DFT results

Compound  Symmetry  Theory  Result
MgZn$_{2}$O$_{3}$  P6$_{3}$mc  PBEsol  cell volume (12 atoms) 141.8 Å³; volume per atom 11.81 Å³
Sr3Sc4O9  R-3m  rigid-ion Morse (force field)  cell volume V (hexagonal axes) 679.5 Å³; number of atoms in the cell 48; volume per atom 14.16 Å³
AcGe$_{3}$  P6$_{3}$/mmc  r²SCAN  conventional cell volume 188.9 Å³; number of formula units Z 2
KTaF$_{6}$  Cmme  r²SCAN  unit-cell volume 457.0 Å³; number of atoms in the cell 32; volume per atom 14.28 Å³
InAl3B2P6  P3m1  PBEsol  unit cell volume 216.5 Å³; number of formula units Z 1; volume per atom 18.04 Å³
CsKBa$_{2}$F$_{6}$  P2$_{1}$/m  r²SCAN  volume of the conventional unit cell 428.6 Å³; number of atoms in the cell 20
Ta$_{2}$SiB  P6$_{3}$/mmc  SCAN  volume of the conventional unit cell (Z = 2) 112.3 Å³
NiPtO4  I41md  r²SCAN+U  unit cell volume (Z = 4) 244.1 Å³
NaBa$_{7}$Sr$_{16}$Fe$_{16}$N$_{32}$  Pm  r²SCAN  conventional cell volume (72 atoms) 1349 Å³
Cu5Zn8  I-43m  r²SCAN  volume of the unit cell 667.2 Å³; number of atoms in the cell 52
Al$_{3}$BAs$_{4}$  R3m  revTPSS  unit cell volume (hexagonal axes) 497.8 Å³; number of formula units Z 3
Li$_{2}$AgSb  Fm$\bar{3}$m  LDA  unit-cell volume 258.4 Å³; number of formula units Z 4; volume per atom 16.15 Å³
GaAlN$_{2}$  R$\bar{3}$m  PET-MAD-S 1.6 (machine-learned potential)  cell volume (hexagonal axes, 12 atoms) 105.3 Å³; volume per atom 8.779 Å³
Sn$_{5}$Si$_{7}$  P3m1  r²SCAN  cell volume V 311.2 Å³; number of atoms in the cell 12; volume per atom 25.93 Å³
AuSn$_{4}$  I4$_{1}$/a  LDA  unit cell volume (Z = 4) 498.3 Å³
Cd$_{5}$MgS$_{4}$Te$_{2}$  P3m1  r²SCAN  cell volume V 335.7 Å³; number of atoms in the cell 12
Pr$_{2}$C$_{2}$H  C2/c  r²SCAN  cell volume V (Z = 4) 366.8 Å³
half-Heusler LiMgBi  F-43m  PBEsol  unit cell volume (12 atoms) 308.3 Å³; volume per atom 25.69 Å³
SbSe$_{2}$  C2/m  r²SCAN+D3(BJ)  conventional cell volume 338.9 Å³; number of formula units Z 4; volume per atom 28.24 Å³
BaSrHf2O6  Fm-3m  PET-MAD-S 1.6 (machine-learned potential)  unit-cell volume (40 atoms) 570.4 Å³
GeSi$_{4}$C$_{7}$  P$\bar{6}$  LDA  unit cell volume 155.9 Å³; number of atoms in the cell 12
CrSBr  Pmmn  r²SCAN+rVV10  unit cell volume (6 atoms) 133.2 Å³
SnC$_{3}$Si  R3m  PET-MAD-S 1.6 (machine-learned potential)  conventional cell volume (hexagonal axes, Z = 6) 354.2 Å³
KBe2BO3F2  R32  PBEsol  unit cell volume (hexagonal axes, 27 atoms) 319.9 Å³